formula	symmetry	theory	result
HfTiSnS6	R3	HSE06+D3(BJ)	calculated minimum vertical band gap 1.568 eV; harmonic mean of the directional hole effective masses 0.572 m_e
Ag2SbGaTe4	C2, No. 5	HSE06	calculated minimum vertical band gap 1.293 eV